DFT results

When Cu2Cd Laves phase [P63/mmc] is calculated with DFT-r2SCAN, the mean phonon frequency (Cu) is 153 cm-1 and the mean phonon frequency (Cd) is 98 cm-1. When Cu2HO5P [No. 14] is calculated with DFT-r2SCAN, the mean phonon frequency (Cu) is 191 cm-1, the mean phonon frequency (H) is 1706 cm-1, the mean phonon frequency (P) is 626 cm-1 and the mean phonon frequency (O) is 498 cm-1. When GaInMgS4 [No. 82] is calculated with DFT-r2SCAN, the mean phonon frequency (Mg) is 255 cm-1, the mean phonon frequency (In) is 126 cm-1, the mean phonon frequency (Ga) is 181 cm-1 and the mean phonon frequency (S) is 250 cm-1. We ran r²SCAN+rVV10 on Au2BaSe4V [No. 23] and found that its mean phonon frequency (Ba) is 65 cm-1, its mean phonon frequency (Au) is 68 cm-1, its mean phonon frequency (V) is 241 cm-1 and its mean phonon frequency (Se) is 138 cm-1. When GeO4Sr2 [No. 40] is calculated with DFT-r2SCAN, the mean phonon frequency (Sr) is 131 cm-1, the mean phonon frequency (Ge) is 295 cm-1 and the mean phonon frequency (O) is 408 cm-1. When EuGa2Si2O8 [P-3] is calculated with DFT-r2SCAN, the mean phonon frequency is 440 cm-1, the Debye temperature of the mean phonon frequency is 844 K, the widest phonon gap is 198 cm-1, the zero point energy is 81.8 meV/atom and the isochoric specific heat at 298 K is 0.469 J/(g K). We ran DFT-r2SCAN on I2MgO6 [No. 4] and found that its mean phonon frequency (Mg) is 305 cm-1, its mean phonon frequency (I) is 199 cm-1 and its mean phonon frequency (O) is 420 cm-1. We ran DFT-r2SCAN on wurtz-stannite Cu2HgS4Si and found that its mean phonon frequency (Cu) is 113 cm-1, its mean phonon frequency (Hg) is 57 cm-1, its mean phonon frequency (Si) is 375 cm-1 and its mean phonon frequency (S) is 273 cm-1. When AsBa2O6Sc [No. 225] is calculated with DFT-r2SCAN, the mean phonon frequency (Ba) is 127 cm-1, the mean phonon frequency (Sc) is 262 cm-1, the mean phonon frequency (As) is 292 cm-1 and the mean phonon frequency (O) is 407 cm-1. When KNaO5Si2 [No. 14] is calculated with DFT-r2SCAN, the mean phonon frequency (K) is 116 cm-1, the mean phonon frequency (Na) is 203 cm-1, the mean phonon frequency (Si) is 593 cm-1 and the mean phonon frequency (O) is 500 cm-1. When orthorhombic Ge2Mo is calculated with DFT-r2SCAN, the mean phonon frequency is 202 cm-1, the Debye temperature of the mean phonon frequency is 388 K, the widest phonon gap is 0 cm-1, the zero point energy is 37.6 meV/atom and the isochoric specific heat at 298 K is 0.285 J/(g K). We ran r²SCAN+rVV10 on Rb3Sc2Cl9 [R-3c] and found that its mean phonon frequency (Rb) is 58 cm-1, its mean phonon frequency (Sc) is 239 cm-1 and its mean phonon frequency (Cl) is 158 cm-1.